DFT results

- Ti2Ru4SnGe (space group I41/amd): DFT (r2SCAN) unit cell volume 465.0 Å³, number of atoms in the cell 32, volume per atom 14.53 Å³
- Y2Fe2Si2C (space group C2/m): DFT (r2SCAN) unit cell volume 219.7 Å³, number of atoms in the cell 14, volume per atom 15.69 Å³
- BaSrCo4O6 (space group C2/m): DFT (PBEsol) (remark: doubtful: it relaxed to a cell whose proportions differ from the given one's by over 8%) cell volume V 323.9 Å³, number of atoms in the cell 24, volume per atom 13.49 Å³
- Hg2Zn3Se4Te (space group R3m): hybrid DFT (HSE06) cell volume (hexagonal axes, 30 atoms) 804.2 Å³
- RbKTl2Br2Cl2 (space group P2/m): PET-MAD-S 1.6 (machine-learned potential) volume of the conventional unit cell (8 atoms) 288.6 Å³, volume per atom 36.08 Å³
- BaSrZrTaO6 (space group I-4m2): DFT (r2SCAN) volume of the conventional unit cell (Z = 2) 279.7 Å³
- Sr2YAgTe4 (space group P2/m): DFT (r2SCAN) cell volume (8 atoms) 266.4 Å³
- La16MnO16Se3S8 (space group Fmm2): DFT (r2SCAN) cell volume 3604 Å³, number of formula units Z 4, volume per atom 20.48 Å³
- ScTi2TaN4 (space group I4/mmm): DFT (r2SCAN) unit cell volume (16 atoms) 162.6 Å³
- Cd2SnSiBi4 (space group I-4): DFT (r2SCAN) unit cell volume 574.6 Å³, number of atoms in the cell 16
- NdZnPO (space group R-3m): DFT (r2SCAN) unit-cell volume (hexagonal axes) 427.0 Å³, number of atoms in the cell 24, volume per atom 17.79 Å³
- AuI (space group Cmcm): HSE06+D3 conventional cell volume 292.0 Å³, number of formula units Z 4, volume per atom 36.50 Å³